Computed values

PBEsol, quasi-harmonic to first order, at constant pressure predicts that RbMgRu4SiAs3 (space group I4/mmm, no. 139) has a molar heat capacity Cp at 300 K using the PBEsol functional of 232 J/(mol K). DFT (PBEsol) predicts that CaZn5 (space group P6/mmm, no. 191) has a 298.15 K entropy of 226.26 J/(mol K). DFT (PBEsol) gives rock-salt strontium telluride (SrTe) (space group Fm-3m, no. 225) a mean linear thermal expansivity at 300 K of 15.21 ×10⁻⁶ K⁻¹, a Grüneisen constant γ at 300 K of 1.451, a constant-pressure heat capacity at 300 K of 49.90 J/(mol K) and a 298.15 K entropy of 91.54 J/(mol K). DFT (PBE) predicts that antifluorite lithium telluride (Li2Te) (space group Fm-3m, no. 225) has a frequency of the lowest Γ-point optical mode (negative values denote imaginary frequencies) of 244.3 cm-1, a mean linear thermal expansivity at 300 K of 25.87 ×10⁻⁶ K⁻¹, a Grüneisen constant γ at 300 K of 1.241, a constant-pressure heat capacity at 300 K of 69.78 J/(mol K) and a 298.15 K entropy of 91.23 J/(mol K). DFT (PBEsol) gives theta-TaN (space group P-6m2) a 298.15 K entropy of 33.84 J/(mol K). As measured, TaN (phase not stated) has a standard entropy of 42.7 J/(mol K) (298 K). PET-OMAD-S (machine-learned potential) gives C54 TiSi2 (space group Fddd) a frequency of the lowest Γ-point optical mode (negative values denote imaginary frequencies) of 162.4 cm-1, a mean linear thermal expansivity at 300 K of 10.41 ×10⁻⁶ K⁻¹, a Grüneisen constant γ at 300 K of 1.631, a constant-pressure heat capacity at 300 K of 65.70 J/(mol K) and a 298.15 K entropy of 63.60 J/(mol K). As measured, it has a linear thermal expansion coefficient of 10.5 10⁻⁶/K (mean coefficient), a heat capacity of 65.49 J/(mol K) (298 K) and a standard entropy of 61.1 J/(mol K) (298.15 K). r²SCAN, harmonic gives cesium magnesium bromide (CsMgBr3) (space group P6_3/mmc, no. 194) an ω_upper/ω_lower of the lowest phonon gap (r2SCAN, 1 if none) of 1.15, a r2SCAN-calculated energy of zero-point motion of 20.3 meV/atom and a vib. entropy (298 K, r2SCAN) of 235.5 J/(mol K). PET-OMAD-S (machine-learned potential) gives Cu3Au-type Pt3Sn a frequency of the lowest Γ-point optical mode (negative values denote imaginary frequencies) of 92.20 cm-1, a mean linear thermal expansivity at 300 K of 10.97 ×10⁻⁶ K⁻¹, a Grüneisen constant γ at 300 K of 2.683, a constant-pressure heat capacity at 300 K of 99.84 J/(mol K) and a 298.15 K entropy of 173.28 J/(mol K). r²SCAN, harmonic, at constant volume predicts that LiSrScF6 (space group P-31c, no. 163) has a Cv (r2SCAN, harmonic, T = 298 K) of 191.7 J/(mol K). PET-OMAD-S (machine-learned potential) predicts that TaMo3 (space group Cmmm, no. 65) has a frequency of the lowest Γ-point optical mode (negative values denote imaginary frequencies) of 96.40 cm-1, a mean linear thermal expansivity at 300 K of 5.340 ×10⁻⁶ K⁻¹, a Grüneisen constant γ at 300 K of 1.561, a constant-pressure heat capacity at 300 K of 94.36 J/(mol K) and a 298.15 K entropy of 123.00 J/(mol K). DFT (PBEsol) predicts that B1 niobium monocarbide (NbC) (at 2 GPa) has a mean linear thermal expansivity at 300 K of 5.409 ×10⁻⁶ K⁻¹, a Grüneisen constant γ at 300 K of 1.908, a constant-pressure heat capacity at 300 K of 37.32 J/(mol K) and a 298.15 K entropy of 34.74 J/(mol K). Experiment gives NbC (B1, Fm-3m) at ambient pressure a heat capacity of 36.8 J/(mol K). Experiment gives NbC (Fm-3m) at ambient pressure a linear thermal expansion coefficient of 6.65 10⁻⁶/K (293 to 1373 K) and a standard entropy of 35.1 J/(mol K) (298 K). r²SCAN+rVV10, harmonic gives FrSrSb (space group P4/nmm, no. 129) an ω_upper/ω_lower of the lowest phonon gap (r2SCAN, 1 if none) of 1, a r2SCAN-calculated energy of zero-point motion of 13.9 meV/atom and a vib. entropy (298 K, r2SCAN) of 165.6 J/(mol K).